DFT results

[r2SCAN] La4Al3Si [Pmm2]: mean Bader charge on lanthanum atoms = 1.20 e, mean Bader charge on aluminum atoms = -0.88 e, mean Bader charge on silicon atoms = -2.16 e
[r²SCAN+rVV10] rhombohedral sodium lithium cadmium iodide Na3Li3CdI8 [R-3m]: mean Bader charge on sodium atoms = 0.86 e, mean Bader charge on lithium atoms = 0.91 e, mean Bader charge on cadmium atoms = 0.91 e, mean Bader charge on iodine atoms = -0.78 e